Simulation summary

Calculations on triclinic CdCu$_{2}$GeS$_{3}$Se (P1) (ordered, space group P1, 67% unlike pairs) with BLYP (remark: doubtful: it includes the strain energy of another functional's geometry) yield an energy measured from that of the Cm ordering with an unlike-pair fraction of 67% of 11.86 meV per atom.